With EAM (force field), we obtain for AlPt2Ti in Fm-3m a unit-cell volume of 260.2 Å³, a number of atoms in the cell of 16 and a volume per atom of 16.26 Å³.
Calculations on Fe3Si5Tb2 in P4/mnc with r2SCAN meta-GGA yield a unit cell volume (Z = 4) of 586.0 Å³.